r2SCAN+U gives CaVSi2O6 (C2/c) a 3d-projected electron count per V site in the occupied bands of 3.5, an occupied V 3d band center relative to the valence band maximum of -0.91 eV, a 3p-projected electron count per Si site in the occupied bands of 0.9, an occupied Si 3p band center relative to the valence band maximum of -7.74 eV, a 2p-projected electron count per O site in the occupied bands of 5.2 and an occupied O 2p band center relative to the valence band maximum of -5.97 eV.

r2SCAN+rVV10 gives ordered W0.5Mo0.5Se2 (P-6m2, no. 187) a 5d-projected electron count per W site in the occupied bands of 5.0, an occupied W 5d band center relative to the valence band maximum of -3.16 eV, a 4d-projected electron count per Mo site in the occupied bands of 5.2, an occupied Mo 4d band center relative to the valence band maximum of -3.11 eV, a 4p-projected electron count per Se site in the occupied bands of 4.2 and an occupied Se 4p band center relative to the valence band maximum of -3.67 eV.

r2SCAN+rVV10 gives PuAc3Rb3S8 (R-3m, no. 166) a 4p-projected electron count per Rb site in the occupied bands of 6.0, an occupied Rb 4p band center relative to the valence band maximum of -10.11 eV, a 6d-projected electron count per Ac site in the occupied bands of 1.7, a 5f-projected electron count per Ac site in the occupied bands of 0.5, an occupied Ac 5f band center relative to the valence band maximum of -2.34 eV and a 6d-projected electron count per Pu site in the occupied bands of 2.4.

r²SCAN predicts that ordered Ba0.25Ca0.75 (Fm-3m, no. 225) has a 5p-projected electron count per Ba site in the occupied bands of 6.0 and a centroid of the occupied Ba 5p PDOS (E_F = 0) of -14.37 eV.